DFT results

| Compound | Space group | System | Functional | Remark | Result |
|---|---|---|---|---|---|
| Hf3ZrN3 | I-43m | - | r²SCAN | - | Bader partial charge averaged over Hf sites 1.65 e; Bader partial charge averaged over Zr sites 1.10 e; Bader partial charge averaged over N sites -2.01 e |
| Ag1 Ca2 Pt4 Sn3 | P-4m2, tetragonal | 119Sn Mössbauer spectroscopy | r²SCAN | - | average isomer shift relative to CaSnO₃ or SnO₂ 1.66 mm/s |
| TiSi₂(021) (Cmcm)/La₂SiO₅(100) (P2₁/c) junction | - | - | r²SCAN+rVV10 | - | shortest interfacial contact distance 1.77 Å; interfacial dipole 2.91 eV |
| Fe2 S2 Tl1 | I4/mmm, tetragonal | - | BEEF-vdW | doubtful: it includes the strain energy of another functional's geometry | ΔE_f -0.4 eV atom⁻¹ |
| Rh1 Ti6 W5 | Immm, orthorhombic | - | LDA | - | density of states within about 0.4 eV of the Fermi energy 1.214 states/eV per atom |
| Ag1 Al1 Cd2 O4 | I-42m, tetragonal | Cd on the Ag site (Cd_{Ag}), in equilibrium with the phases into which the crystal would decompose | r²SCAN with HSE06 band edges | further charges may be stable; Its formation energy is below zero at every Fermi level, so either the crystal takes up this defect in bulk, or a competing phase that would limit it isn't listed | formation energy for E_F in the middle of the band gap -0.80 eV |
| TiV2O7 | Pa-3 | - | r²SCAN+U+rVV10 | without LO-TO splitting | maximum zone-center phonon frequency (no LO-TO splitting) 1056 cm⁻¹ |
| Au1 Cu1 Ti2 | P4mm, tetragonal | - | r²SCAN | - | CIE L* 82; redness (a*) -5; b* (CIELAB color) 12; CIE 1976 a,b chroma 13 |
| ScHf3N4 | Cmmm | - | r²SCAN | - | difference in reflectivity between polarization directions at a wavelength of 555 nm 0 points |
| Tl2TiF6 | P-3m1 | - | r²SCAN | - | incompressibility 35 GPa |
| Ag3 Rb1 Te2 | P-3m1, trigonal | - | r²SCAN | - | static k value 7 |
| Hf1 O8 Ta2 Ti1 | P2/m, monoclinic | at 2.5 GPa | r²SCAN | - | density of states within about 0.4 eV of the Fermi energy 0.291 states/eV per atom; spin polarization ratio near the Fermi energy 68.25 %; maximum spin magnetic moment on a single atom 0.906 Bohr magnetons |
| Ge1 Si64 | P-43m, cubic | at 300 K | r²SCAN | - | 50% thermal conductivity accumulation frequency 124 cm⁻¹; 90% thermal conductivity accumulation frequency 255 cm⁻¹ |
| I1 O7 Sr3 | Cm, monoclinic | - | r²SCAN | - | energy offset ΔE to the next same-spin valence band 0.06 eV |
| Al2 Ca1 Se4 | P4/nbm, tetragonal | - | r²SCAN+rVV10 | - | m_h* (ab plane) 0.59 m0; hole mass parallel to the c-axis 1.5 m0 |
| Ca2 Ge3 Ni4 P1 | P-4m2, tetragonal | - | r²SCAN | - | optical absorption per unit volume of a small spherical particle in water between 400 and 700 nm 28 μm²/μm³; optical absorption per unit volume of a small spherical particle in water between 700 and 1350 nm 5.4 μm²/μm³ |